r²SCAN predicts that Sc2B2S5O [#5] has a unit cell volume of 348.2 Å³, a number of formula units Z of 2 and a volume per atom of 17.41 Å³. HSE06 gives Rb2NaAs [P63/mmc] a unit cell volume (8 atoms) of 291.2 Å³. r²SCAN gives LaScZnGa [#216] a unit cell volume of 364.6 Å³, a number of formula units Z of 4 and a volume per atom of 22.79 Å³. PBE gives TiNbAl2 [#156] a unit cell volume (Z = 3) of 205.8 Å³. TPSS gives face-centered cubic Au a unit cell volume of 69.83 Å³, a number of atoms in the cell of 4 and a volume per atom of 17.46 Å³. optB88-vdW gives pilsenite (Bi4Te3) a unit cell volume (hexagonal axes, 21 atoms) of 745.9 Å³. MACE-MPA-0 (machine-learned potential) gives Nb2MoPt [#123] a unit cell volume of 67.01 Å³, a number of atoms in the cell of 4 and a volume per atom of 16.75 Å³. PBE predicts that PbSiC2 [#156] has a unit cell volume of 57.39 Å³ and a number of formula units Z of 1. PBE predicts that Sr2NBr [R-3m] has a unit cell volume (hexagonal axes, Z = 3) of 299.8 Å³. r2SCAN+U gives Fe2O3 [Pnnm] a unit cell volume (Z = 4) of 242.6 Å³ and a volume per atom of 12.13 Å³. HSE06 predicts that CaTaF7 [Pmmn] has a unit cell volume (Z = 2) of 278.1 Å³. PET-OMat-S (machine-learned potential) gives Hg2ZnS2Se [#44] a unit cell volume of 308.5 Å³ and a number of atoms in the cell of 12.